Calculated properties

1. orthorhombic zirconium nitride fluoride (ZrNF) [Pmmn]: HSE06 with spin-orbit coupling where it matters, averaged at 300 K, over all directions average hole effective mass (HSE06) 0.79 m_0
2. monoclinic Sr2Zn2As3 (strontium zinc arsenide) [C2/m]: HSE06 with spin-orbit coupling where it matters, averaged at 300 K, over all directions average hole effective mass (HSE06) 0.42 m_0